Computed values

crystal & symmetry & functional & remark & result \\
\hline
VBr3 & P63/mcm & r2SCAN+U & - & cell volume V (Z = 2) 246.6 Å³ \\
Zn3Ga5 & R-3m & HSE06 & - & conventional cell volume (hexagonal axes) 416.5 Å³; number of atoms in the cell 24 \\
barium strontium iridium oxide BaSrIrO4 & I4mm, #107 & r2SCAN+rVV10 & - & conventional cell volume 203.7 Å³; number of atoms in the cell 14 \\
BiIn2SbTe6 & Cm, #8 & PBE+D3(BJ) & - & unit cell volume (20 atoms) 628.9 Å³ \\
Al3PN2 & Cmc21, #36 & PBE & - & volume of the conventional unit cell (Z = 4) 319.5 Å³ \\
Cu2O(SeO3) & P21/c & r2SCAN & - & unit cell volume 353.1 Å³; number of atoms in the cell 28; volume per atom 12.61 Å³ \\
ordered Hf0.5Ti0.5O2 & I-4m2, #119 & LDA & - & unit cell volume (12 atoms) 148.0 Å³ \\
Ba2ZnNAs & P21/m & PET-OMat-S (machine-learned potential) & - & volume of the unit cell 270.1 Å³; number of formula units Z 2 \\
CsKMg2As2 & P4mm & HSE06 & - & volume of the unit cell (6 atoms) 178.6 Å³ \\
ruthenium tungsten oxide RuWO4 & Cmmm, #65 & PBEsol & - & unit cell volume (Z = 2) 128.3 Å³ \\
Mo-W-Pt compound MoW3Pt4 & Fmm2, #42 & EAM (force field) & - & unit cell volume 530.0 Å³; number of formula units Z 4 \\
1T-tin(IV) selenide & - & rVV10 & doubtful: it relaxed to a cell whose proportions differ from the given one's by over 8% & cell volume (Z = 1) 81.00 Å³; volume per atom 27.00 Å³ \\
Sc4GeO8 & C2/m & r2SCAN & - & unit-cell volume (26 atoms) 310.2 Å³; volume per atom 11.93 Å³ \\
VNiP & F-43m & PBEsol & - & cell volume V (12 atoms) 155.5 Å³ \\
ordered CdSe0.5Te0.5 & R3m, #160 & PBEsol+D3(BJ) & - & cell volume (hexagonal axes) 361.8 Å³; number of atoms in the cell 12 \\
Hf2TiSiC4 & P3m1 & rSCAN & - & unit-cell volume (Z = 1) 110.0 Å³ \\
Bi4AsTeSe3Br & Cm, #8 & PET-OMat-S+D3(BJ) (machine-learned potential) & - & unit cell volume 596.2 Å³; number of atoms in the cell 20 \\
Sm-Co-Sn compound Sm3Co6Sn5 & Immm, #71 & r2SCAN & - & cell volume V 534.8 Å³; number of formula units Z 2 \\
SrCu2SnSe4 & Ama2 & PET-OMAD-S (machine-learned potential) & - & unit cell volume (Z = 4) 771.2 Å³ \\
CrVO4-type titanium(III) phosphate & - & r2SCAN & - & conventional cell volume 267.4 Å³; number of formula units Z 4; volume per atom 11.14 Å³ \\
Mo-Ir compound MoIr & R-3m, #166 & PET-OMAD-S (machine-learned potential) & - & unit cell volume (hexagonal axes, Z = 3) 87.77 Å³; volume per atom 14.63 Å³ \\
Pd4SiGe3 & Pm, #6 & PET-MAD-S 1.6 (machine-learned potential) & - & unit-cell volume 126.9 Å³; number of formula units Z 1 \\
Pb2Sn2Se2STe & Pmmm, #47 & r2SCAN & - & cell volume V 231.6 Å³; number of formula units Z 1 \\
Ti3MoAl2 & P4/mmm & mBEEF & - & conventional cell volume (6 atoms) 95.39 Å³; volume per atom 15.90 Å³ \\